When Au₅Mn [P-3m1] is calculated with DFT (r2SCAN), the unit-cell volume is 103.9 Å³ and the number of formula units Z is 1.